[HSE06] rock-salt MnTe (Fm-3m): computed direct band gap = 1.86 eV, computed E_g^SOC = 0.79 eV; vs expt.: MnTe (NiAs type, P63/mmc): smallest direct gap = 1.3 eV (approximate), band gap = 1.3 eV (bulk crystal)
[HSE06] WNbCa2O6 (P2_1/c, no. 14): computed direct band gap = 1.41 eV
[HSE06] Fr2HF4 (P4/mmm, no. 123): computed direct band gap = 4.30 eV, computed E_g^SOC = 4.20 eV
[r2SCAN+U] Ba2YNpO6 (C2/m): computed direct band gap = 1.80 eV, computed E_g^SOC = 1.56 eV
[HSE06] CrInCs2F6 (Fm-3m, no. 225): computed direct band gap = 4.50 eV
[HSE06] Zn9Se8Cl2 (Pm, no. 6): computed direct band gap = 2.46 eV
[HSE06] CeCaLi6O6 (P-31c, no. 163): computed direct band gap = 4.52 eV, computed E_g^SOC = 4.45 eV
[HSE06] Ce3LiNa2S6 (C2/m, no. 12): computed direct band gap = 2.86 eV
[HSE06] K3Sr2TaO6 (C2/m): computed direct band gap = 5.19 eV, computed E_g^SOC = 5.18 eV, computed direct band gap with SOC = 5.19 eV
[HSE06] AgCu3Cl4 (I-42m): computed direct band gap = 2.20 eV, computed E_g^SOC = 2.14 eV
[HSE06] PtLiNaF6 (P-31c, no. 163): computed direct band gap = 4.88 eV, computed E_g^SOC = 4.70 eV, computed direct band gap with SOC = 4.71 eV
[HSE06] Mg3Ca2H10 (C2/m, no. 12): computed direct band gap = 3.69 eV, computed E_g^SOC = 3.50 eV